Calculated properties

[r²SCAN] IrZr2Si2 (C2/m): states at the Fermi level per eV per atom of its element (Zr 4d) = 0.69, states at the Fermi level per eV per atom of its element (Ir 5d) = 0.43, states at the Fermi level per eV per atom of its element (Si 3p) = 0.13
[r²SCAN] AlTa2C MAX phase: rms displacement along one axis at 298 K (Ta) = 0.049 Å, rms displacement along one axis at 298 K (Al) = 0.077 Å, rms displacement along one axis at 298 K (C) = 0.058 Å
[DFT-LDA] Pb2I3Br (P-3m1): mean electron mass = 0.43 electron masses
[r²SCAN] GaTlK2O4 (I-4): mean Bader basin volume (K) = 19.2 Å³, mean Bader basin volume (Tl) = 19.8 Å³, mean Bader basin volume (Ga) = 9.4 Å³, mean Bader basin volume (O) = 16.8 Å³
[r²SCAN] CuAsSe (Pnma): interband ε2 (3 eV) = 12, interband ε2 (5 eV) = 5.4
[optPBE-vdW] AgLi2AsS4 (I-42m): calculated band gap = 1.28 eV
[GGA-PBEsol] ordered BiSbS1.5Se1.5, Si_Sb (6-fold site) in a sheet, site fraction 1/12 (remark: doubtful: the result may have an error that comes from the set-up or the analysis): mean distance from the doped site to its 6 nearest neighbours = 2.640 Å
[r2SCAN+U] NiK2O2(001) surface (I4/mmm), K termination above O: outer atoms move out from slab middle (K) = 0.00 Å
[r²SCAN] RhNi2Ti(110) surface (P4/mmm): surface energy = 2.67 J/m²
[HSE] PtTa (Pmma), -2% uniaxial deformation along [001]: volume = 15.9 Å³ per atom
[r2SCAN+rVV10] MgSrBaP2 (Cmc21), calculated at 600 K: cubic forces at classical thermal displacements percent of harmonic = 24, four phonon percent of heat carrying phonons scattering = 8, tunnelling percent of conductivity = 9
[HSE] TiAg2CaF8 (P2/m): calculated band gap = 3.42 eV
[r2SCAN+U shifted to the HSE06 gap] MnPb5Sb2O11 (Cmcm): refractive index at long wavelengths = 2.29, electronic permittivity = 5.23, refractive index at 589 nm = 2.39, birefringence at long wavelengths = 0.043, birefringence at 589 nm = 0.056, onset of direct absorption at 1 per μm = 3.07 eV
[r2SCAN+rVV10] PdCs2TeS (Imm2): energy above hull = 31 meV/atom, cohesive energy = 3.32 eV/atom, density = 5.32 g/cm³, formation energy with spin-orbit coupling = -1.001 eV/atom
[r2SCAN+rVV10] Al0.66Hf0.24Y0.1Ox glass (remark: a learned potential made the glass): density = 5.169 g/cm³, Young's modulus = 137.090 GPa, mean coordination of the cations = 5.179, mean bond length = 1.957 Å, formation energy = -3.412 eV/atom
[r²SCAN] RbBa(CO3)F (P-6m2): volume = 19.1 Å³ per atom